crystal & space group & theory & result \\
\hline
C15H15FN2O2 & P-1 & r2SCAN+rVV10 & volume 9 Å³ per atom \\
low-temperature monoclinic Na$_{2}$B$_{12}$H$_{12}$ & - & r2SCAN meta-GGA & mean on site force constant (Na) 26 N/m; mean on site force constant (B) 446 N/m; mean on site force constant (H) 152 N/m \\
FrBe$_{2}$BO$_{3}$F$_{2}$ & R32 & BEEF-vdW & mean electron mass 0.47 electron masses \\
Sr-Au-Al compound Sr$_{3}$Au$_{4}$Al$_{7}$ & C2/m & r2SCAN meta-GGA & width of hyperbolic range 0.00 eV; mean interband ε2 from 800 to 2500 nm 52 \\
platinum tin sulfide (PtSnS) & P2$_{1}$3 & r2SCAN meta-GGA & field gradient Vzz (Sn) 22.8 ×10²¹ V/m²; field gradient's asymmetry (Sn) 0.00; field gradient Vzz (S) -1.96 ×10²¹ V/m²; field gradient's asymmetry (S) 0.00; quadrupole coupling size (S) 3.29 MHz; highest NQR line (S) 1.64 MHz \\
Y4CS & P2/m & r2SCAN meta-GGA & elastic constant (C46) -12.9 GPa \\
Y-Fe-Sn compound YFe$_{6}$Sn$_{6}$ & P6/mmm & r2SCAN meta-GGA & net moment 0.0 μB per atom \\
AsS2 & C2/m & r2SCAN+rVV10 shifted to the HSE06 gap & refractive index at long wavelengths 3.47; electronic permittivity 12.1; refractive index at 589 nm 4.52; birefringence at long wavelengths 0.995; birefringence at 589 nm 2.218; onset of direct absorption at 1 per μm 1.98 eV \\